Calculated properties

compound & method & remark & result \\
\hline
glassy As0.37S0.32Ge0.31 & r2SCAN+rVV10 & a learned potential made the glass & mean Born charge (As) -0.12 e; mean Born charge (Ge) 2.12 e; mean Born charge (S) -1.92 e \\
glassy Te0.68Si0.21In0.11 & r2SCAN+rVV10 & a learned potential made the glass & mean Born charge (In) 2.67 e; mean Born charge (Si) 1.87 e; mean Born charge (Te) -0.99 e \\
glassy Hf0.38Ba0.37Zr0.25O1.63 & r2SCAN+rVV10 & a learned potential made the glass & mean Born charge (Ba) 2.78 e; mean Born charge (Hf) 4.53 e; mean Born charge (O) -2.41 e; mean Born charge (Zr) 4.72 e \\
glassy Zr0.62Nb0.24Hf0.14O2.12 & r2SCAN+rVV10 & a learned potential made the glass & mean Born charge (Hf) 5.18 e; mean Born charge (Nb) 5.95 e; mean Born charge (O) -2.57 e; mean Born charge (Zr) 5.32 e \\
glassy Se0.37Ge0.26Te0.19Si0.18 & r2SCAN+rVV10 & a learned potential made the glass & mean Born charge (Ge) 1.60 e; mean Born charge (Se) -1.56 e; mean Born charge (Si) 2.19 e; mean Born charge (Te) -1.31 e \\
glassy hafnium aluminum scandium oxynitride (Hf0.6Al0.25Sc0.15O0.72N0.72) & r2SCAN+rVV10 & a learned potential made the glass & mean Born charge (Al) 2.86 e; mean Born charge (Hf) 4.72 e; mean Born charge (N) -3.12 e; mean Born charge (O) -2.57 e; mean Born charge (Sc) 3.71 e \\
glassy Ti0.85Ba0.1Zr0.05Ox & r2SCAN+rVV10 & a learned potential made the glass & mean Born charge (Ba) 2.98 e; mean Born charge (O) -2.62 e; mean Born charge (Ti) 5.17 e; mean Born charge (Zr) 5.59 e \\
glassy Ta0.72Ba0.28O2.08 & r2SCAN+rVV10 & a learned potential made the glass & mean Born charge (Ba) 2.88 e; mean Born charge (O) -2.33 e; mean Born charge (Ta) 5.61 e \\
glassy Zr0.73La0.21Ti0.06O1.9 & r2SCAN+rVV10 & a learned potential made the glass & mean Born charge (La) 4.31 e; mean Born charge (O) -2.58 e; mean Born charge (Ti) 4.60 e; mean Born charge (Zr) 5.09 e \\
amorphous In68Ge19Zn13 oxide & r2SCAN+rVV10 & a learned potential made the glass & mean Born charge (Ge) 3.45 e; mean Born charge (In) 3.27 e; mean Born charge (O) -2.06 e; mean Born charge (Zn) 2.18 e \\